Simulation summary

TiAg2 (space group P-3m1) | r2SCAN+D4 | net moment: 0.00 μB/formula unit